DFT results

Ba5H2O2I4 (Cmcm)
functional: G0W0 with spin-orbit coupling
calculated band-gap energy: 5.54 eV